r²SCAN gives AlCrRh4Ga2 (space group P4/mmm) a volume of the conventional unit cell of 108.0 Å³ and a number of atoms in the cell of 8.
SevenNet-l3i5 (machine-learned potential) predicts that NiPtZr2Si4 (space group Pm, #6) has a unit cell volume of 133.3 Å³, a number of atoms in the cell of 8 and a volume per atom of 16.67 Å³.